Computed values

Formula; Symmetry; System; Method; Result
La2CuScS5; Cmc21; -; r2SCAN meta-GGA; "rigidity modulus 41.2 GPa; elastic modulus 106 GPa; transverse contraction ratio 0.29; ρ 4.76 g/cm3; bulk modulus −V(∂P/∂V) 81.8 GPa; universal elastic anisotropy index 0.17"
CI4; I-42m; -; LDA+SOC; electron effective mass 0.96 mₑ
rhombohedral GeTe (11-20)/Te (10-10) stack; -; -; r²SCAN+rVV10 with HSE06 band edges; "valence band lineup (GeTe measured from Te) 0.461 eV; conduction band lineup (GeTe measured from Te) 0.754 eV"
D03 triiron aluminide; -; +1.2% biaxial strain parallel to (111); DFT (PBEsol); min. optical phonon freq. at Γ (imag. as negative) 203.7 cm^-1